DFT results

Task: estimate the SevenNet-0 (machine-learned potential) result for CdO (Fm3̄m, No. 225) (biaxially strained by -0.75% in the (111) plane).
Answer: strain energy 0.921 meV atom⁻¹ and half-trace of the in-plane stress tensor (compression negative) -1.444 GPa

Q: What does GFN1-xTB (tight binding) give for ordered Si₀.₅Ge₀.₅ (Ama2, No. 40) (uniaxial strain ε = -1.6% along [100])?
A: The strain energy is 2.110 meV atom⁻¹ and the σ (uniaxial, tension positive) is -1.830 GPa.

Task: estimate the PET-MAD-S 1.6 (machine-learned potential) result for A15 Nb₃Sb (uniaxial strain ε = -2.4% along [001]).
Answer: strain energy 8.689 meV atom⁻¹ and σ (uniaxial, tension positive) -6.451 GPa

Q: What does non-SCC DFTB (tight binding) give for stishovite (SiO₂) (P4₂/mnm, No. 136) (uniaxial strain ε = -2.4% along [110])?
A: The strain energy is 9.247 meV atom⁻¹ and the σ (uniaxial, tension positive) is -17.01 GPa.